RbK2Tl2In2I7 in R-3m, interstitial H | the study of a defect (r2SCAN, against HSE06's band edges) | E_f(H_i⁺, EF = E_VBM): 0.44 eV | defect formation energy at mid-gap under the most favorable growth conditions: 1.90 eV